DFT results

Calculations on ordered In<sub>0.25</sub>Ga<sub>0.5</sub>Al<sub>0.25</sub>As (space group P-42m, no. 111) with r2SCAN-L yield a unit cell volume of 194.3 Å³, a number of atoms in the cell of 8 and a volume per atom of 24.29 Å³.
Calculations on HfI2Cl2 (space group Cmmm) with r2SCAN+rVV10 yield a unit cell volume of 328.1 Å³, a number of atoms in the cell of 10 and a volume per atom of 32.81 Å³.